DFT results

When hexagonal RbHgCl3 in P63/mmc, #194 is calculated with r2SCAN, the volume is 30 Å³/atom.
When a neutral selenium monovacancy in trigonal ordered TiS1.5Se0.5 in P3m1, #156 (24-atom cell, chemical potentials of the pure elements) is calculated with PET-OMat-S (machine-learned potential) (remark: doubtful: it includes the strain energy of another functional's geometry), the formation energy is 0.8 eV.